First-principles data

Formula; Space group; Case; Theory; Remark; Result
Mg2Pd9Zn; P4/mmm; -; r2SCAN meta-GGA; -; "unscreened free-carrier plasma energy ħω_p 5.21 eV; lowest of the three principal unscreened plasma energies 5.00 eV; −ε′/ε″ (633 nm) 0.37; absorptance averaged over the solar spectrum in the opaque limit 31 %; luminous transmittance of a 10 nm thick film 25 %; width of the hyperbolic region 0.00 eV"
Al2TeS2; I41md; electrons; r²SCAN + spin-orbit coupling; -; "S at carrier concentration 1e+18 cm⁻³ and T = 900 K -713 uV/K; S at carrier concentration 1e+19 cm⁻³ and T = 900 K -515 uV/K; S at carrier concentration 1e+20 cm⁻³ and T = 900 K -322 uV/K; S at carrier concentration 1e+21 cm⁻³ and T = 900 K -146 uV/K"
MgO3Si perovskite; -; H interstitial defect, in the growth that favours it most; r²SCAN with HSE06 band edges; -; "formation energy (charge +1, Fermi level at VBM) -1.49 eV; formation energy (charge 0, Fermi level at VBM) 5.39 eV; formation energy (charge -1, Fermi level at VBM) 10.56 eV"
CdGa4P4S; R3m, rhombohedral; H interstitial defect; r²SCAN with HSE06 band edges; -; "trap level Et − Ev (1+/1−) 1.30 eV; trap depth Ec − Et (1+/1−) 1.06 eV"
AgGaGeS4; I-4, tetragonal; vacancy on the Ge sublattice, in the growth that favours it most; r²SCAN with HSE06 band edges; -; "formation energy (charge +2, Fermi level at VBM) 0.75 eV; formation energy (charge +1, Fermi level at VBM) 1.52 eV; formation energy (charge 0, Fermi level at VBM) 2.10 eV; formation energy (charge -1, Fermi level at VBM) 4.33 eV; formation energy (charge -3, Fermi level at VBM) 7.98 eV; formation energy (charge -4, Fermi level at VBM) 10.60 eV"
MoRuTaV; P4mm, tetragonal; -; DFT (PBEsol); -; lowest zone-centre optic mode frequency (negative when imaginary) 126.6 cm-1
S8Sn3Zr; R-3m, rhombohedral; -; DFT (PBEsol); -; θD from elastic constants 278.9 K
Al8Ca3Sr; R3m, rhombohedral; (01-12) facet, SrCa-terminated, with 2 Al beneath; r2SCAN meta-GGA; -; work function 2.6 eV
ClCuO3Sr2; P4/nmm, tetragonal; -; r²SCAN+U+rVV10; -; "shear modulus 50 GPa; Young's modulus 124 GPa"
N3VW; Pca21, orthorhombic; -; r²SCAN+rVV10; -; volume per atom 10 Å^3/atom
BIr6Sc2; Fm-3m, cubic; -; PET-OMAD-S (machine-learned potential); -; "polycrystalline P-wave velocity 4.981 km s⁻¹; polycrystalline transverse sound velocity 2.684 km s⁻¹; θD from elastic constants 369.6 K"
Cm2SiCl2; P-3m1, trigonal; -; r²SCAN+rVV10; -; energy separation to the next valence band of the same spin 0.00 eV
AuMgPdZn; F-43m, cubic; -; r2SCAN meta-GGA; -; "minimum Mg–Au interatomic distance 2.72 Å; minimum Mg–Pd interatomic distance 2.72 Å; minimum Pd–Zn interatomic distance 2.72 Å"
B2F2O3Sn; P31m, trigonal; two-dimensional crystal, 2 layers; r²SCAN+rVV10; -; cleavage energy Ecl 2.0 J m-2
tetragonal La2Pd2O5(110) grown on tetragonal SnO2(101); -; -; r²SCAN+rVV10; -; "work of separation W_sep 1.77 J m-2; shortest interatomic distance across the interface 2.08 Å; potential step due to the interface dipole -2.13 eV"
Cu6NbTe8V; P-42m, tetragonal; Mo substituting for vanadium, in the growth that favours it most; r²SCAN+rVV10 with HSE06 band edges; further charges may be stable; defect formation energy at mid-gap 0.32 eV